Calculated properties

r²SCAN gives InB3N4 in Cm (+1% biaxial strain in the (001) plane, other dimensions held) a strain energy of 3.600 meV/atom and an average of the two in-plane principal stresses (tension taken as positive) of 7.039 GPa. SevenNet-0 (machine-learned potential) gives ZrTaNb in No. 156 (-2.4% isotropic strain within the (0001) plane) a strain energy of 10.49 meV/atom and an average of the two in-plane principal stresses (tension taken as positive) of -4.069 GPa. CHGNet 0.3.0 (machine-learned potential) gives Co4CuAl5 in No. 166 ((0001) biaxial strain, ε_∥ = +3%, ε_⊥ = 0) a strain energy of 21.53 meV/atom and an average of the two in-plane principal stresses (tension taken as positive) of 9.262 GPa. PET-OMat-S (machine-learned potential) predicts that InAl5P3Sb3 in No. 156 (-0.8% isotropic strain within the (0001) plane) has a strain energy of 1.192 meV/atom and an average of the two in-plane principal stresses (tension taken as positive) of -0.918 GPa.